First-principles data

Crystal, Symmetry, Method, Result
hexagonal Sc₃RhIn₃Sn₂, "P6̄2m, #189", DFT (r2SCAN), energy above hull 30 meV/atom; cohesive energy 4.07 eV/atom; states at Fermi level 0.33 per eV per atom; unenhanced Sommerfeld coefficient 7.11 mJ/(mol K²); density 6.90 g/cm³; formation energy with spin-orbit coupling -0.604 eV/atom
tetragonal Ca₂NiIr₃Ga₄, "P4̄m2, #115", DFT (r2SCAN), energy above hull 3 meV/atom; cohesive energy 4.78 eV/atom; states at Fermi level 0.34 per eV per atom; unenhanced Sommerfeld coefficient 8.0 mJ/(mol K²); density 9.33 g/cm³; formation energy with spin-orbit coupling -0.604 eV/atom
Y4MgZn3, Pmmm, DFT (r2SCAN), energy above hull 16 meV/atom; cohesive energy 3.13 eV/atom; states at Fermi level 0.96 per eV per atom; unenhanced Sommerfeld coefficient 18.16 mJ/(mol K²); density 5.03 g/cm³
monoclinic NbCuZn, "P2₁/m, #11", DFT (r2SCAN), energy above hull 108 meV/atom; cohesive energy 3.95 eV/atom; states at Fermi level 0.52 per eV per atom; unenhanced Sommerfeld coefficient 3.66 mJ/(mol K²); density 8.48 g/cm³
orthorhombic Zr₆Ru₅Pt, "Immm, #71", DFT (r2SCAN), energy above hull 70 meV/atom; cohesive energy 6.67 eV/atom; states at Fermi level 0.61 per eV per atom; unenhanced Sommerfeld coefficient 17.3 mJ/(mol K²); density 9.86 g/cm³; formation energy with spin-orbit coupling -0.730 eV/atom
monoclinic Ca₃Al₂Ge₄, "C2/m, #12", DFT (r2SCAN), energy above hull 63 meV/atom; cohesive energy 3.76 eV/atom; states at Fermi level 0.36 per eV per atom; unenhanced Sommerfeld coefficient 7.56 mJ/(mol K²); density 3.69 g/cm³
monoclinic NiPd, "C2/m, #12", DFT (r2SCAN), energy above hull 44 meV/atom; cohesive energy 4.35 eV/atom; states at Fermi level 1.09 per eV per atom; unenhanced Sommerfeld coefficient 5.14 mJ/(mol K²); density 10.62 g/cm³
BaPt3Ag2, P6/mmm, DFT (r2SCAN), energy above hull 10 meV/atom; cohesive energy 4.60 eV/atom; states at Fermi level 0.30 per eV per atom; unenhanced Sommerfeld coefficient 4.20 mJ/(mol K²); density 12.85 g/cm³; formation energy with spin-orbit coupling -0.436 eV/atom